## ZnInAlO4 [Cmcm]
r²SCAN results
mean on site force constant (Zn): 176 N/m
mean on site force constant (In): 274 N/m
mean on site force constant (Al): 424 N/m
mean on site force constant (O): 237 N/m

## Ba2Cu2GaF12 [P-1]
r²SCAN results
mean on site force constant (Ba): 74 N/m
mean on site force constant (Cu): 315 N/m
mean on site force constant (Ga): 348 N/m
mean on site force constant (F): 111 N/m

## cubic ZnIn2S4 [Fd-3m]
r²SCAN results
mean on site force constant (Zn): 79 N/m
mean on site force constant (In): 130 N/m
mean on site force constant (S): 125 N/m

## Sm(SO4)(OH) [P21/c]
r²SCAN results
mean on site force constant (Sm): 208 N/m
mean on site force constant (H): 278 N/m
mean on site force constant (S): 1259 N/m
mean on site force constant (O): 374 N/m

## Bi12SiO20 [I23]
r²SCAN results
mean on site force constant (Bi): 223 N/m
mean on site force constant (Si): 638 N/m
mean on site force constant (O): 166 N/m

## ilmenite KSbO3
r²SCAN results
mean on site force constant (K): 55 N/m
mean on site force constant (Sb): 572 N/m
mean on site force constant (O): 223 N/m

## β-HfMo2O8 [C2/c]
r²SCAN results
mean on site force constant (Hf): 317 N/m
mean on site force constant (Mo): 831 N/m
mean on site force constant (O): 270 N/m

## Gd2O2Te [I4/mmm]
r²SCAN results
mean on site force constant (Gd): 192 N/m
mean on site force constant (O): 169 N/m
mean on site force constant (Te): 59 N/m

## Cs2Se [Pnma]
r²SCAN+rVV10 results
mean on site force constant (Cs): 27 N/m
mean on site force constant (Se): 39 N/m

## CsCuS4 [P212121]
r²SCAN+rVV10 results
mean on site force constant (Cs): 32 N/m
mean on site force constant (Cu): 81 N/m
mean on site force constant (S): 139 N/m

## TlYbS2 [R-3m]
r²SCAN results
mean on site force constant (Tl): 25 N/m
mean on site force constant (Yb): 123 N/m
mean on site force constant (S): 80 N/m

## trirutile NiSb2O6
r²SCAN+U results
mean on site force constant (Ni): 216 N/m
mean on site force constant (Sb): 566 N/m
mean on site force constant (O): 255 N/m

## Zn3Al2SeS5 [R3]
r²SCAN results
mean on site force constant (Zn): 108 N/m
mean on site force constant (Al): 200 N/m
mean on site force constant (Se): 151 N/m
mean on site force constant (S): 155 N/m

## GaAlAsP [R3m]
r²SCAN results
mean on site force constant (Ga): 151 N/m
mean on site force constant (Al): 180 N/m
mean on site force constant (As): 192 N/m
mean on site force constant (P): 186 N/m

## Ba4RhSbO8 [Cmmm]
r²SCAN results
mean on site force constant (Ba): 114 N/m
mean on site force constant (Rh): 374 N/m
mean on site force constant (Sb): 555 N/m
mean on site force constant (O): 150 N/m

## double perovskite Sr2ZnUO6
r²SCAN results
mean on site force constant (Sr): 103 N/m
mean on site force constant (Zn): 111 N/m
mean on site force constant (U): 693 N/m
mean on site force constant (O): 146 N/m

## CrSnRuO6 [P42nm]
r²SCAN+U results
mean on site force constant (Cr): 319 N/m
mean on site force constant (Sn): 381 N/m
mean on site force constant (Ru): 534 N/m
mean on site force constant (O): 231 N/m

## ordered MgHf0.5Zr0.5N2 [P2/m]
r²SCAN results
mean on site force constant (Mg): 125 N/m
mean on site force constant (Hf): 316 N/m
mean on site force constant (Zr): 317 N/m
mean on site force constant (N): 213 N/m

## BPSe4 [I222]
r²SCAN+rVV10 results
mean on site force constant (B): 208 N/m
mean on site force constant (P): 304 N/m
mean on site force constant (Se): 151 N/m

## diamond cubic Si [Fd-3m]
r²SCAN results
mean on site force constant (Si): 220 N/m

## Mn(HSO4)2 [P21/c]
r²SCAN+U results
mean on site force constant (Mn): 138 N/m
mean on site force constant (H): 238 N/m
mean on site force constant (S): 1274 N/m
mean on site force constant (O): 410 N/m

## LaRuGe3 [I4mm]
r²SCAN results
mean on site force constant (La): 94 N/m
mean on site force constant (Ru): 249 N/m
mean on site force constant (Ge): 120 N/m

## NbSiO4 [I41/amd]
r²SCAN results
mean on site force constant (Nb): 415 N/m
mean on site force constant (Si): 744 N/m
mean on site force constant (O): 327 N/m

## V(PO4)F [C2/c]
r²SCAN+U results
mean on site force constant (V): 426 N/m
mean on site force constant (P): 941 N/m
mean on site force constant (O): 353 N/m
mean on site force constant (F): 140 N/m

## CsF2 [I4/mmm]
r²SCAN results
mean on site force constant (Cs): 36 N/m
mean on site force constant (F): 46 N/m

## AgTaO2F2 [P21/m]
r²SCAN results
mean on site force constant (Ag): 61 N/m
mean on site force constant (Ta): 646 N/m
mean on site force constant (O): 249 N/m
mean on site force constant (F): 133 N/m

## L10 MnGa
r²SCAN results
mean on site force constant (Mn): 111 N/m
mean on site force constant (Ga): 110 N/m

## LaPdTl [P-62m]
r²SCAN results
mean on site force constant (La): 74 N/m
mean on site force constant (Pd): 53 N/m
mean on site force constant (Tl): 76 N/m

## In2TiO5 [Cmcm]
r²SCAN results
mean on site force constant (In): 283 N/m
mean on site force constant (Ti): 330 N/m
mean on site force constant (O): 203 N/m

## Bi2MgPtO6 [P21/c]
r²SCAN results
mean on site force constant (Bi): 174 N/m
mean on site force constant (Mg): 142 N/m
mean on site force constant (Pt): 677 N/m
mean on site force constant (O): 178 N/m

## Rb2CuTaS4 [Fddd]
r²SCAN+rVV10 results
mean on site force constant (Rb): 26 N/m
mean on site force constant (Cu): 83 N/m
mean on site force constant (Ta): 460 N/m
mean on site force constant (S): 142 N/m

## BaGdCuSe3 [Cmcm]
r²SCAN+rVV10 results
mean on site force constant (Ba): 65 N/m
mean on site force constant (Gd): 125 N/m
mean on site force constant (Cu): 54 N/m
mean on site force constant (Se): 100 N/m